Computed values

cubic intermetallic CeAl2 (Fd-3m, #227) / r²SCAN0 / unit cell volume: 527.0 Å³ / number of formula units Z: 8 / volume per atom: 21.96 Å³
monoclinic cobalt nickel indium antimonide (CoNiInSb) (P21, #4) / MACE-MPA-0 (machine-learned potential) / unit cell volume (Z = 2): 129.5 Å³
tetragonal cobalt nickel boride (CoNiB2) (P4/mmm, #123) / MACE-MPA-0 (machine-learned potential) / unit cell volume: 30.67 Å³ / number of formula units Z: 1
hexagonal intermetallic CaCu5 (P6/mmm, #191) / DFT-PBE / unit cell volume (Z = 1): 92.37 Å³ / volume per atom: 15.39 Å³
rhombohedral thallium selenide (Tl2Se3) (R-3m, #166) / r²SCAN+rVV10 / unit cell volume (hexagonal axes): 387.3 Å³ / number of atoms in the cell: 15
USi3 (Pm-3m) / DFT-r2SCAN / unit cell volume: 64.20 Å³ / number of formula units Z: 1
melilite-type Sr2CdGe2OS6 / vdW-DF2 / unit cell volume (Z = 2): 627.4 Å³
orthorhombic magnesium mercury sulfide (MgHgS2) (Pmc21, #26) / DFT-PBEsol / unit cell volume (8 atoms): 191.4 Å³ / volume per atom: 23.93 Å³
monoclinic ruthenium palladium platinum germanide (RuPdPt6Ge4) (Pm, #6) / SevenNet-0 (machine-learned potential) / unit cell volume: 187.6 Å³ / number of atoms in the cell: 12 / volume per atom: 15.64 Å³
rhombohedral barium gadolinium oxide (Ba3Gd4O9) (R32, #155) / DFT-r2SCAN / unit cell volume (hexagonal axes): 850.1 Å³ / number of formula units Z: 3
orthorhombic intermetallic Co2InAg3Ru4 (Amm2, #38) / DFT-r2SCAN / unit cell volume (20 atoms): 304.6 Å³ / volume per atom: 15.23 Å³
monoclinic indium gallium aluminum phosphide (InGaAlP3) (Cm, #8) / DFT-PBEsol / unit cell volume: 262.0 Å³ / number of formula units Z: 2
tetragonal thallium barium lead telluride (Tl2BaPbTe4) (I-42m, #121) / r²SCAN+rVV10 / unit cell volume: 552.2 Å³ / number of atoms in the cell: 16
tetragonal intermetallic Ti2NbFe2Pd (I4/mmm, #139) / MACE-MPA-0 (machine-learned potential) / unit cell volume: 343.9 Å³ / number of formula units Z: 4
rhombohedral aluminum zirconium titanium oxide (Al4Zr2TiO12) (R-3, #148) / rigid-ion Morse (force field) / unit cell volume (hexagonal axes): 570.5 Å³ / number of atoms in the cell: 57 / volume per atom: 10.01 Å³
MgZn4O5 (C2/m) / rigid-ion Morse (force field) / unit cell volume: 182.9 Å³ / number of atoms in the cell: 20 / volume per atom: 9.145 Å³